DFT results

When FeAgCsF<sub>6</sub> in P4/nmm, tetragonal is calculated with r2SCAN+U, the max. atomic moment is 4.00 μ_B, the magnetisation μ<sub>0M</sub> is 0.00 T and the energy by which FM order is favored over the best competing order is -123 meV per magnetic atom.